Calculated properties

1. Al4CuTb12 [Im-3m]: DFT-r2SCAN (remark: 4f moments left out) net moment per formula unit 0.00 μB
2. In2NiMg [Cmcm]: DFT-r2SCAN net moment per formula unit 0.00 μB